| formula | space group | method | result |
|---|---|---|---|
| Mn3AlB4 | Pmmm | DFT-r2SCAN | average vibrational frequency of the manganese atoms 238 cm⁻¹; average vibrational frequency of the aluminum atoms 299 cm⁻¹; average vibrational frequency of the boron atoms 612 cm⁻¹ |
| K3GaO3 | C2/m | DFT-r2SCAN | average vibrational frequency of the potassium atoms 135 cm⁻¹; average vibrational frequency of the gallium atoms 241 cm⁻¹; average vibrational frequency of the oxygen atoms 357 cm⁻¹ |
| Y4Te2SeS4 | C2/m | r2SCAN+rVV10 | average vibrational frequency of the yttrium atoms 143 cm⁻¹; average vibrational frequency of the tellurium atoms 97 cm⁻¹; average vibrational frequency of the selenium atoms 110 cm⁻¹; average vibrational frequency of the sulfur atoms 245 cm⁻¹ |
| SrGe2O5 | C2/c | DFT-r2SCAN | phonon band center 385 cm⁻¹; Debye temperature ΘD based on the mean phonon frequency ⟨ω⟩ 739 K; vibrational zero-point energy 71.7 meV per atom; gravimetric heat capacity at constant volume (298 K) 0.471 kJ/(kg K) |